Calculations on water (space group No. 36) with r2SCAN meta-GGA yield a magnetic moment of 0.00 μB per formula unit. Calculations on Td-tantalum iridium telluride with r2SCAN+rVV10 yield a net moment per formula unit of 0.00 μB. Calculations on Mn4Al (space group No. 198) with r2SCAN meta-GGA yield a total spin moment of 0.00 μB/formula unit. Calculations on GaVO3 (space group No. 148) with r2SCAN+U yield a magnetic moment of 0.00 μB per formula unit. With r2SCAN meta-GGA, we obtain for Sr2ZnGe (space group No. 11) a magnetic moment per formula unit of 0.00 μB. Calculations on LiYAlVN4 (space group No. 82) with r2SCAN meta-GGA yield a total spin moment of 0.00 μB/formula unit. Calculations on KAu5 (space group No. 191) with DFT (PBEsol) yield a magnetic moment per formula unit of 0.00 μB. Calculations on Fe2PO5 (space group Imma) with HSE06 hybrid DFT yield a net magnetic moment per formula unit of 0.00 μB. With r2SCAN meta-GGA, we obtain for Zn2(NH2)F3 (space group P21/m) a total spin moment of 0.00 μB/formula unit. Calculations on V3NbC2N2 (space group Pmm2) with rVV10 yield a net moment of 0.41 μB per formula unit. Calculations on EuAg2Zn2 (space group I4/mmm) with DFT-LDA (remark: another spin order may be lower) yield a net magnetic moment per formula unit of 7.03 μB. Calculations on HfV2Te4 (space group No. 8) with HSE06 hybrid DFT yield a total magnetic moment of 0.00 μB per formula unit. With r2SCAN meta-GGA, we obtain for Mn5AgGe4 (space group No. 11) a magnetic moment per formula unit of 17.75 μB. Calculations on CuMn2AlO6 (space group No. 73) with r2SCAN+U yield a net magnetic moment of 6.0 μB per formula unit. With HSE06+D3, we obtain for KMgP (space group No. 129) a total magnetic moment of 0.00 μB/formula unit. With r2SCAN meta-GGA, we obtain for Pd3SeS3Cl2 (space group No. 8) a magnetic moment of 0.00 μB per formula unit. Calculations on BaMoP2O8 (space group C2/m) with DFT (PBEsol) (remark: other calculations of this phase find no net moment) yield a total spin moment per formula unit of 2.00 μB. With DFT (PBE), we obtain for HgMnO3 (space group R-3c) a net moment of 0.00 μB/formula unit. With r2SCAN meta-GGA, we obtain for PbLu3V4O16 (space group No. 38) a magnetic moment of 0.00 μB/formula unit. Calculations on rutile-type zirconia with r2SCAN meta-GGA yield a magnetic moment of 0.00 μB per formula unit. With HSEsol, we obtain for FeSi-type manganese monosilicide a total magnetic moment of 1.0 μB/formula unit. With r2SCAN meta-GGA, we obtain for Sn2GeOsS4 (space group No. 1) a total spin moment of 0.00 μB per formula unit. With r2SCAN+U, we obtain for α-manganese telluride (space group No. 194) a total magnetic moment of 0.00 μB/formula unit. Calculations on KZrF5 (space group P21/c) with PBE0 yield a net magnetic moment of 0.00 μB/formula unit.